Compound & Symmetry & Case & Method & Remark & Result & measured \\
\hline
AlPO$_4$ & P2$_1$ & - & r2SCAN meta-GGA & - & energy of formation -2.9 eV per atom & AlPO4 (phase not stated): formation enthalpy -1733.8 kJ/mol (single crystal, 298 K) \\
Mg$_4$In$_4$SiTe$_{12}$ & P3 & - & r²SCAN+rVV10 & - & bulk modulus 27 GPa & - \\
ZrMo2O8 & C2/c & -2.25% uniaxial strain along [001], other dimensions held & GGA-PBEsol & - & static permittivity 13 & - \\
AgBSe2 & I-42d & electrons & r²SCAN with spin–orbit coupling & - & Seebeck coefficient at 300 K (doping 1e+18 per cm³) -388 μV/K; Seebeck coefficient at 300 K (doping 1e+19 per cm³) -199 μV/K; Seebeck coefficient at 300 K (doping 1e+20 per cm³) -65 μV/K; Seebeck coefficient at 300 K (doping 1e+21 per cm³) -55 μV/K & - \\
MgSnF$_6$ & R$\bar{3}$ & - & HSE06 hybrid DFT & - & theoretical band gap 7.8 eV & - \\
Cu$_3$Si & Pmm2 & - & r2SCAN meta-GGA & - & nearest neighbours (Cu–Si) 2.49 Å; nearest neighbours (Cu–Cu) 2.51 Å & - \\
C$_{20}$H$_{14}$CuO$_{10}$ & P$\bar{1}$ & - & r²SCAN+rVV10 & - & effective density of valence states at 300 K 6.5e+20 per cm³; distance to the next valence band of its spin 0.69 eV; distance to the valence top of the other spin 0.45 eV & - \\
NaSmTiO4 & P4/nmm & - & r2SCAN meta-GGA & - & shear modulus 57.9 GPa; Young's modulus 151 GPa; Poisson ratio 0.30; density 5.35 g/cm³; hydrostatic bulk modulus 126 GPa; universal anisotropy index 0.53 & - \\
FrCeCdTe3 & Cmcm & - & r²SCAN+rVV10 & - & sizes of spin moments (with spin-orbit coupling, Ce) 1.04 μB & - \\
MnTeF & P3m1 & - & rVV10 & not the ground state; without LO-TO splitting & top optical phonon 255 cm⁻¹ & - \\
P63/mmc Co(0001) on P63mc GaN(0001)A & - & - & r²SCAN+rVV10 & - & shortest distance across 1.79 Å; interface dipole -0.55 eV & - \\
Y$_2$MgCoO$_6$ & P2$_1$/c & - & r²SCAN+U and HSE06 & - & electronic permittivity 4.92; ionic permittivity 11.1; refractive index 2.22; birefringence 0.042; reflectance below the gap 0.143; electronic polarisability 14.5 Å³ per formula unit & - \\
ZrNi5P2 & Immm & - & r2SCAN meta-GGA & - & nearest neighbours (Ni–P) 2.13 Å; nearest neighbours (Zr–P) 2.77 Å & - \\
Sc$_8$Fe$_2$Pt & C2/m & - & r2SCAN meta-GGA & - & field gradient Vzz (Fe) 1.25 ×10²¹ V/m²; field gradient's asymmetry (Fe) 0.40 & - \\
SrSc$_2$F$_8$ & C2/m & Va$_{\mathrm{F}}$, Wyck. 4i, x/a = 0.39, y/b = 0, z/c = 0.22 & r²SCAN with HSE06 band edges & - & unpaired electrons (charge +1) 0.00; unpaired electrons (charge 0) 1 & - \\
amorphous ZrO$_2$-Sc$_2$O$_3$-HfO$_2$-Al$_2$O$_3$ (22 mol% HfO$_2$, 13.4 mol% Sc$_2$O$_3$ and 8.5 mol% Al$_2$O$_3$, balance ZrO$_2$) & - & - & r²SCAN+rVV10 & a learned potential made the glass & mean Born charge (Al) 3.06 e; mean Born charge (Hf) 4.99 e; mean Born charge (O) -2.46 e; mean Born charge (Sc) 3.78 e; mean Born charge (Zr) 5.03 e & - \\